r2SCAN+rVV10 run on thulium(10-10) on a tungsten diselenide (0001) substrate finished: shortest distance across = 2.69 Å, interface dipole = -0.75 eV
r2SCAN+rVV10 run on Pm-3m TiRe(100) on Fm-3m CaO(100) finished: shortest distance across = 2.25 Å, interface dipole = 3.44 eV
r2SCAN+rVV10 run on palladium diarsenide (110) on a cobalt digermanide (110) substrate finished: shortest distance across = 2.23 Å
r2SCAN+rVV10 run on rhenium(10-10) on a lithium triborate (210) substrate finished: shortest distance across = 2.15 Å, interface dipole = 0.944 eV
r2SCAN+rVV10 run on titanium disilicide (010) [Cmcm] on a tetraindium triselenide (100) substrate, lattice match 2 finished: shortest distance across = 2.56 Å, interface dipole = -1.34 eV
r2SCAN+rVV10 run on PtIn2(111) on an aluminum antimonide (111)B substrate, lattice match 2 finished: shortest distance across = 2.56 Å, interface dipole = -1.31 eV
r2SCAN+rVV10 run on titanium nitride (100) on a praseodymium nitride (100) substrate finished: shortest distance across = 1.86 Å, interface dipole = 0.0829 eV
r2SCAN+rVV10 run on titanium(10-10) on a lead zirconate (011) substrate finished: shortest distance across = 1.80 Å, interface dipole = 0.15 eV
r2SCAN+rVV10 run on Cu3VS4(110) on a tungsten disulfide (0001) substrate finished: shortest distance across = 2.18 Å
r2SCAN+rVV10 run on Ti6O(0001) on a Ba5Ta4O15(0001) substrate finished: shortest distance across = 1.96 Å, interface dipole = 2.91 eV
r2SCAN+rVV10 run on I4/mmm MoSi2(001) on 4H SiC(10-10) finished: shortest distance across = 1.95 Å, interface dipole = -0.10 eV
r2SCAN+rVV10 run on body-centered cubic tungsten(110) on a zinc silicon arsenide (110) substrate finished: shortest distance across = 2.39 Å, interface dipole = 0.54 eV
r2SCAN+rVV10 run on Fd-3m MgCu2(110) on P-4m2 AlGaAs2(100) [zincblende (110)] finished: shortest distance across = 2.35 Å, interface dipole = -0.43 eV
r2SCAN+rVV10 run on niobium(110) on a gallium selenide (0001) [P63/mmc] substrate finished: shortest distance across = 2.55 Å, interface dipole = -0.0592 eV
r2SCAN+rVV10 run on P42/mnm V8N(210) on P42/mnm MgF2(110) finished: shortest distance across = 2.07 Å, interface dipole = 0.13 eV
r2SCAN+rVV10 run on Fm-3m Au(111) on Fd-3m Si(111), fit 2 finished: shortest distance across = 2.39 Å, interface dipole = 0.270 eV